{"formula": "gadolinium molybdenum oxide Gd2MoO6", "sg": "No. 121", "xc": "PET-OMat-S (machine-learned potential)", "remark": "without LO-TO splitting", "top optical phonon [cm⁻¹]": 879}
{"formula": "cubic BaFeO3", "case": "under biaxial strain of +2.4% in the (111) plane", "xc": "hybrid DFT (HSE06)", "remark": "without LO-TO splitting", "top optical phonon [cm⁻¹]": 433}
{"formula": "As1 Ba1 Br1 Mg1", "sg": "No. 129", "case": "under biaxial strain of +1% in the (110) plane", "xc": "hybrid DFT (HSE06)", "remark": "without LO-TO splitting", "top optical phonon [cm⁻¹]": 267}
{"formula": "magnesium zinc oxide MgZn3O4", "sg": "No. 31", "xc": "DFT (r2SCAN)", "remark": "without LO-TO splitting", "top optical phonon [cm⁻¹]": 570}
{"formula": "Bi1 Ca2 Rb2 Sb1", "sg": "No. 99", "case": "in the K2Ca2SbBi lattice", "xc": "DFT-PBEsol", "remark": "without LO-TO splitting", "top optical phonon [cm⁻¹]": 201}
{"formula": "intermetallic MnNi2Zn4", "sg": "No. 166", "xc": "MACE-MPA-0 (machine-learned potential)", "remark": "without LO-TO splitting", "top optical phonon [cm⁻¹]": 239}
{"formula": "silver gold chloride AgAuCl4", "sg": "No. 15", "case": "under biaxial strain of -2% in the (001) plane", "xc": "HSE06+D3(BJ)", "remark": "without LO-TO splitting", "top optical phonon [cm⁻¹]": 369}
{"formula": "AuSbS2", "sg": "C2/c", "xc": "r2SCAN+rVV10", "remark": "without LO-TO splitting", "top optical phonon [cm⁻¹]": 349}